- cubic rubidium magnesium chloride: HSE calculated smallest valence-to-conduction band separation at the same k-point 6.22 eV, calculated band gap with SOC 5.81 eV
- Y2O2(CN2) (P63/mmc): r²SCAN one-dimensional rms displacement of Y atoms at 298 K 0.070 angstrom, one-dimensional rms displacement of C atoms at 298 K 0.084 angstrom, one-dimensional rms displacement of O atoms at 298 K 0.080 angstrom, one-dimensional rms displacement of N atoms at 298 K 0.100 angstrom
- Pt6La4O19 (I23, no. 197): HSE calculated spin-resolved band gap (one channel) 3.71 eV
- NiBa4O6 (R-3c, no. 167): r2SCAN+U CBM effective mass 5.10 m_0